Computed values

Formula  Symmetry  Theory  Share of the heat-carrying phonons' scattering that is by four-phonon collisions at 300 K by the Boltzmann equation in r2SCAN+U [%]
Sr4Cu2O7  P2_1/c  r2SCAN+U  7.1